MgPt4CuGa2 in No. 166 | r2SCAN | plasma energy 6.42 eV | root-mean-square Fermi velocity 7.23 ×10⁵ m/s | interconnect figure of merit ρλ 8.98 ×10⁻¹⁶ Ω m² | lowest plasma frequency ωp 5.90 eV | maximum plasma energy ħω_p 6.66 eV | resistivity scaling figure of merit ρλ for the best axis 8.44 ×10⁻¹⁶ Ω m²
Ti4TaRh5 in P4/mmm | r2SCAN | plasma energy 4.01 eV | root-mean-square Fermi velocity 3.66 ×10⁵ m/s | interconnect figure of merit ρλ 13.3 ×10⁻¹⁶ Ω m² | lowest plasma frequency ωp 2.93 eV | maximum plasma energy ħω_p 4.46 eV | resistivity scaling figure of merit ρλ for the best axis 11.1 ×10⁻¹⁶ Ω m²
KCuMnBr5 in No. 15 | r2SCAN+U+rVV10 | plasma energy 0.31 eV | root-mean-square Fermi velocity 1.38 ×10⁵ m/s | interconnect figure of merit ρλ 786 ×10⁻¹⁶ Ω m² | lowest plasma frequency ωp 0.17 eV | maximum plasma energy ħω_p 0.44 eV | resistivity scaling figure of merit ρλ for the best axis 428 ×10⁻¹⁶ Ω m²
La5YMg6 in No. 65 | r2SCAN | plasma energy 2.53 eV | root-mean-square Fermi velocity 2.73 ×10⁵ m/s | interconnect figure of merit ρλ 23.4 ×10⁻¹⁶ Ω m² | lowest plasma frequency ωp 2.47 eV | maximum plasma energy ħω_p 2.63 eV | resistivity scaling figure of merit ρλ for the best axis 19.9 ×10⁻¹⁶ Ω m²
Cr3CoIr4 in No. 139 | r2SCAN | plasma energy 4.17 eV | root-mean-square Fermi velocity 3.49 ×10⁵ m/s | interconnect figure of merit ρλ 10.5 ×10⁻¹⁶ Ω m² | lowest plasma frequency ωp 2.56 eV | maximum plasma energy ħω_p 4.77 eV | resistivity scaling figure of merit ρλ for the best axis 8.03 ×10⁻¹⁶ Ω m²
Sc8PdAu2 in No. 12 | r2SCAN | plasma energy 1.07 eV | root-mean-square Fermi velocity 1.53 ×10⁵ m/s | interconnect figure of merit ρλ 71.8 ×10⁻¹⁶ Ω m² | lowest plasma frequency ωp 0.84 eV | maximum plasma energy ħω_p 1.17 eV | resistivity scaling figure of merit ρλ for the best axis 62.1 ×10⁻¹⁶ Ω m²
Mg2SbSe in R-3m | r2SCAN | plasma energy 4.66 eV | root-mean-square Fermi velocity 8.49 ×10⁵ m/s | interconnect figure of merit ρλ 20.8 ×10⁻¹⁶ Ω m² | lowest plasma frequency ωp 0.57 eV | maximum plasma energy ħω_p 5.69 eV | resistivity scaling figure of merit ρλ for the best axis 14.0 ×10⁻¹⁶ Ω m²
CaNi2Si in R-3m | r2SCAN | plasma energy 5.69 eV | root-mean-square Fermi velocity 6.45 ×10⁵ m/s | interconnect figure of merit ρλ 10.2 ×10⁻¹⁶ Ω m² | lowest plasma frequency ωp 2.28 eV | maximum plasma energy ħω_p 6.77 eV | resistivity scaling figure of merit ρλ for the best axis 7.30 ×10⁻¹⁶ Ω m²
Sr2Ag4Ga3Sn in No. 115 | r2SCAN | plasma energy 4.92 eV | root-mean-square Fermi velocity 7.01 ×10⁵ m/s | interconnect figure of merit ρλ 15.2 ×10⁻¹⁶ Ω m² | lowest plasma frequency ωp 2.03 eV | maximum plasma energy ħω_p 5.86 eV | resistivity scaling figure of merit ρλ for the best axis 10.8 ×10⁻¹⁶ Ω m²
Ba2AuGe in No. 11 | r2SCAN | plasma energy 2.25 eV | root-mean-square Fermi velocity 3.27 ×10⁵ m/s | interconnect figure of merit ρλ 33.9 ×10⁻¹⁶ Ω m² | lowest plasma frequency ωp 1.52 eV | maximum plasma energy ħω_p 3.14 eV | resistivity scaling figure of merit ρλ for the best axis 17.9 ×10⁻¹⁶ Ω m²
Pt in No. 139 | r2SCAN | plasma energy 5.96 eV | root-mean-square Fermi velocity 4.83 ×10⁵ m/s | interconnect figure of merit ρλ 7.19 ×10⁻¹⁶ Ω m² | lowest plasma frequency ωp 5.84 eV | maximum plasma energy ħω_p 6.21 eV | resistivity scaling figure of merit ρλ for the best axis 6.79 ×10⁻¹⁶ Ω m² [lab value: Pt (Fm-3m): plasma energy = 6.6 eV (300 K, infrared Drude fit)]
RhPdZnIn in No. 216 | r2SCAN | plasma energy 5.90 eV | root-mean-square Fermi velocity 6.00 ×10⁵ m/s | interconnect figure of merit ρλ 10.7 ×10⁻¹⁶ Ω m²
GaZr5S8 in C2/m | r2SCAN | plasma energy 1.84 eV | root-mean-square Fermi velocity 2.18 ×10⁵ m/s | interconnect figure of merit ρλ 34.5 ×10⁻¹⁶ Ω m² | lowest plasma frequency ωp 1.15 eV | maximum plasma energy ħω_p 2.59 eV | resistivity scaling figure of merit ρλ for the best axis 18.5 ×10⁻¹⁶ Ω m²
Y4Ni3RuSi4 in No. 115 | r2SCAN | plasma energy 2.85 eV | root-mean-square Fermi velocity 2.91 ×10⁵ m/s | interconnect figure of merit ρλ 18.7 ×10⁻¹⁶ Ω m² | lowest plasma frequency ωp 1.93 eV | maximum plasma energy ħω_p 3.22 eV | resistivity scaling figure of merit ρλ for the best axis 14.7 ×10⁻¹⁶ Ω m²
Pt3In2Si in No. 63 | r2SCAN | plasma energy 5.18 eV | root-mean-square Fermi velocity 8.00 ×10⁵ m/s | interconnect figure of merit ρλ 15.9 ×10⁻¹⁶ Ω m² | lowest plasma frequency ωp 4.35 eV | maximum plasma energy ħω_p 5.61 eV | resistivity scaling figure of merit ρλ for the best axis 13.2 ×10⁻¹⁶ Ω m²
CoNi2PdAl4 in R-3m | r2SCAN | plasma energy 4.66 eV | root-mean-square Fermi velocity 5.06 ×10⁵ m/s | interconnect figure of merit ρλ 13.3 ×10⁻¹⁶ Ω m² | lowest plasma frequency ωp 3.66 eV | maximum plasma energy ħω_p 5.08 eV | resistivity scaling figure of merit ρλ for the best axis 11.4 ×10⁻¹⁶ Ω m²
Mg2Pd5Zn in No. 55 | r2SCAN | plasma energy 4.32 eV | root-mean-square Fermi velocity 6.29 ×10⁵ m/s | interconnect figure of merit ρλ 17.8 ×10⁻¹⁶ Ω m² | lowest plasma frequency ωp 3.70 eV | maximum plasma energy ħω_p 4.78 eV | resistivity scaling figure of merit ρλ for the best axis 15.9 ×10⁻¹⁶ Ω m²
La2YCu9 in R-3m | r2SCAN | plasma energy 3.09 eV | root-mean-square Fermi velocity 3.15 ×10⁵ m/s | interconnect figure of merit ρλ 17.6 ×10⁻¹⁶ Ω m² | lowest plasma frequency ωp 2.40 eV | maximum plasma energy ħω_p 3.39 eV | resistivity scaling figure of merit ρλ for the best axis 15.4 ×10⁻¹⁶ Ω m²
La4Bi2PS in No. 74 | r2SCAN+rVV10 | plasma energy 2.60 eV | root-mean-square Fermi velocity 4.70 ×10⁵ m/s | interconnect figure of merit ρλ 36.0 ×10⁻¹⁶ Ω m² | lowest plasma frequency ωp 2.55 eV | maximum plasma energy ħω_p 2.63 eV | resistivity scaling figure of merit ρλ for the best axis 34.6 ×10⁻¹⁶ Ω m²
CoMn2Ti2S8 in No. 12 | r2SCAN | plasma energy 1.80 eV | root-mean-square Fermi velocity 3.02 ×10⁵ m/s | interconnect figure of merit ρλ 50.0 ×10⁻¹⁶ Ω m² | lowest plasma frequency ωp 1.27 eV | maximum plasma energy ħω_p 2.46 eV | resistivity scaling figure of merit ρλ for the best axis 28.8 ×10⁻¹⁶ Ω m²
TiNb3In in No. 12 | r2SCAN | plasma energy 2.92 eV | root-mean-square Fermi velocity 2.74 ×10⁵ m/s | interconnect figure of merit ρλ 17.2 ×10⁻¹⁶ Ω m² | lowest plasma frequency ωp 2.66 eV | maximum plasma energy ħω_p 3.33 eV | resistivity scaling figure of merit ρλ for the best axis 13.3 ×10⁻¹⁶ Ω m²
Ag5Br4F2 in C2/m | r2SCAN+rVV10 | plasma energy 1.50 eV | root-mean-square Fermi velocity 2.06 ×10⁵ m/s | interconnect figure of merit ρλ 47.8 ×10⁻¹⁶ Ω m² | lowest plasma frequency ωp 0.74 eV | maximum plasma energy ħω_p 2.21 eV | resistivity scaling figure of merit ρλ for the best axis 24.3 ×10⁻¹⁶ Ω m²
Ca2ZnAl7 in P-4m2 | r2SCAN | plasma energy 4.28 eV | root-mean-square Fermi velocity 8.07 ×10⁵ m/s | interconnect figure of merit ρλ 23.4 ×10⁻¹⁶ Ω m² | lowest plasma frequency ωp 2.14 eV | maximum plasma energy ħω_p 5.01 eV | resistivity scaling figure of merit ρλ for the best axis 17.4 ×10⁻¹⁶ Ω m²
Ca6PN2 in No. 12 | r2SCAN | plasma energy 0.20 eV | root-mean-square Fermi velocity 1.23 ×10⁵ m/s | lowest plasma frequency ωp 0.17 eV | maximum plasma energy ħω_p 0.24 eV | current spin polarisation P -33 %
Hf2AlSn3 in No. 38 | r2SCAN | plasma energy 3.44 eV | root-mean-square Fermi velocity 5.82 ×10⁵ m/s | interconnect figure of merit ρλ 26.9 ×10⁻¹⁶ Ω m² | lowest plasma frequency ωp 2.74 eV | maximum plasma energy ħω_p 4.49 eV | resistivity scaling figure of merit ρλ for the best axis 17.5 ×10⁻¹⁶ Ω m²
NiPt5 in No. 189 | r2SCAN | plasma energy 5.45 eV | root-mean-square Fermi velocity 3.97 ×10⁵ m/s | interconnect figure of merit ρλ 7.71 ×10⁻¹⁶ Ω m² | lowest plasma frequency ωp 4.61 eV | maximum plasma energy ħω_p 5.82 eV | resistivity scaling figure of merit ρλ for the best axis 7.03 ×10⁻¹⁶ Ω m²
Ca3CoC4 in C2/m | r2SCAN | plasma energy 2.31 eV | root-mean-square Fermi velocity 4.35 ×10⁵ m/s | interconnect figure of merit ρλ 40.7 ×10⁻¹⁶ Ω m² | lowest plasma frequency ωp 0.87 eV | maximum plasma energy ħω_p 3.33 eV | resistivity scaling figure of merit ρλ for the best axis 19.7 ×10⁻¹⁶ Ω m²
MnFe5Al6 in No. 65 | r2SCAN | plasma energy 2.83 eV | root-mean-square Fermi velocity 3.40 ×10⁵ m/s | interconnect figure of merit ρλ 21.8 ×10⁻¹⁶ Ω m² | lowest plasma frequency ωp 2.64 eV | maximum plasma energy ħω_p 3.01 eV | resistivity scaling figure of merit ρλ for the best axis 19.4 ×10⁻¹⁶ Ω m²
Sc10Ge3As3 in No. 189 | r2SCAN | plasma energy 2.01 eV | root-mean-square Fermi velocity 2.19 ×10⁵ m/s | interconnect figure of merit ρλ 28.4 ×10⁻¹⁶ Ω m² | lowest plasma frequency ωp 1.99 eV | maximum plasma energy ħω_p 2.04 eV | resistivity scaling figure of merit ρλ for the best axis 28.0 ×10⁻¹⁶ Ω m²
SrNi2Pt3 in No. 191 | r2SCAN | plasma energy 3.57 eV | root-mean-square Fermi velocity 3.81 ×10⁵ m/s | interconnect figure of merit ρλ 16.0 ×10⁻¹⁶ Ω m² | lowest plasma frequency ωp 2.91 eV | maximum plasma energy ħω_p 3.85 eV | resistivity scaling figure of merit ρλ for the best axis 14.4 ×10⁻¹⁶ Ω m²
YRhGa4Al in P4/mmm | r2SCAN | plasma energy 5.20 eV | root-mean-square Fermi velocity 8.50 ×10⁵ m/s | interconnect figure of merit ρλ 16.3 ×10⁻¹⁶ Ω m² | lowest plasma frequency ωp 4.30 eV | maximum plasma energy ħω_p 5.59 eV | resistivity scaling figure of merit ρλ for the best axis 14.2 ×10⁻¹⁶ Ω m²
Mg3Pd3Au2 in No. 47 | r2SCAN | plasma energy 5.46 eV | root-mean-square Fermi velocity 9.45 ×10⁵ m/s | interconnect figure of merit ρλ 16.3 ×10⁻¹⁶ Ω m² | lowest plasma frequency ωp 4.98 eV | maximum plasma energy ħω_p 6.02 eV | resistivity scaling figure of merit ρλ for the best axis 13.3 ×10⁻¹⁶ Ω m²